At the r²SCAN level, AgBF4 [Pnma] shows a frequency of the strongest IR mode of 985 cm-1, an intensity of the strongest infrared line of 740 km/mol, a total integrated IR intensity of 2295 km/mol and a highest polar LO phonon frequency of 1174 cm-1.

According to r²SCAN, Al1 As1 Bi1 In1 [I2_12_12_1] has an average volume per atom of 30.0 Å3/atom.

At the r²SCAN level, the (001) surface plane of Ag2 Be1 Ge1 S4 [I-4] (top layer a half-occupied layer of AgBe, then 2 S, from the bulk band edges) shows a CBM depth below vacuum of 4.46 eV.

At the r²SCAN+rVV10 with HSE06 band edges level, H vacancy in CsRbPtH2 [R3m] (site 3a at 0 0 0.83) shows a transition level ε(+1/0) measured from the VBM of 1.23 eV, a transition level ε(+1/0) measured down from the CBM of 2.00 eV, a transition level ε(0/−1) measured from the VBM of 2.96 eV and a transition level ε(0/−1) measured down from the CBM of 0.27 eV.

At the r²SCAN+rVV10 level, Ca1 Cu1 La1 S2 Te1 [Cmcm] shows a Pugh's ductility index (B/G) of 3.08, a vl of 3.66 km/s, a vt of 1.74 km/s, a mean sound speed of 1.96 km/s, a Debye characteristic temperature of 197 K and a lower limit of lattice thermal conductivity of 0.45 W/(m K).

According to r²SCAN, Cr5 K1 Se8 [C2/m] has an a-axis lattice constant of 18.96 Å, a lattice constant b of 3.678 Å and a lattice constant c of 9.100 Å.

At the r²SCAN+D3(BJ) level, a 2D sheet of orthorhombic silicon diarsenide [Pbam] (3 layers) shows an energy of cleavage of 0.37 J/m^2.

According to r²SCAN+U, a neutral missing Y atom (VY) in Mo16 O44 Y1 [P1] (Y-rich) (remark: Another defect let the crystal relax to a form that is 6 meV per atom lower, so the crystal is unstable at 0 K, and these numbers are for the undistorted form) has a defect formation enthalpy ΔHf of 10.66 eV.

According to r²SCAN+rVV10 with HSE06 band edges, a Nb5Te4(100) contact on Au2O3(010) (remark: this method failed a lab check: a barrier's change between two metals on one substrate) has an n-type Schottky barrier of 1.33 eV and a p-type Schottky barrier of 1.18 eV.

When F2 O1 Sn2 (C2/m) is measured, the density is 5.11 g/cm³ (single crystal, measured density). At the r²SCAN+rVV10 level, F2 O1 Sn2 [C2/m] shows a shear elastic modulus of 15.7 GPa, an elastic modulus (E) of 39.1 GPa, a ν of 0.25, a mass per unit volume of 5.37 g/cm3, a bulk modulus of 24.2 GPa and an AU of 1.2.

According to r²SCAN+rVV10, Na1 Nb2 P1 S10 [C2/c] has an E above hull of 0.0 meV per atom, a cohesive energy of the solid of 4.32 eV per atom and a mass per unit volume of 2.99 g/cm3.

According to r²SCAN+U, Cl8 Li2 Pb1 U1 [P-1] has an E above hull of 34 meV per atom and a mass per unit volume of 3.56 g/cm3.

At the PBE0 level, a pair made of a substitutional Zn impurity at the Sn site and a substitutional Zn impurity at the Sn site (ZnSn–ZnSn) in rutile tin dioxide [P4_2/mnm] (remark: the host may rearrange around Zn_Sn–Zn_Sn(-1)) shows a binding energy of the complex for (Zn_Sn-Zn_Sn)[−1] formed from Zn_Sn[−1] + Zn_Sn[0] (isolated defects minus complex) of 1.66 eV.

At the r²SCAN level, Fe4 Nb1 Ti3 [P4/mmm] shows a Ti–Fe nearest-neighbor distance of 2.61 Å and a Nb–Fe nearest-neighbor distance of 2.64 Å.

According to r²SCAN, Ag5 Ga1 Mg1 Zn2 [Cmc2_1] has a mean Bader charge on magnesium atoms of 1.53 e, a mean Bader charge on silver atoms of -0.32 e, a mean Bader charge on zinc atoms of 0.07 e and a mean Bader charge on gallium atoms of -0.09 e.

At the r²SCAN+rVV10 level, C20H20F4N8O10 [P-1] shows a formation energy per atom of -0.54 eV per atom.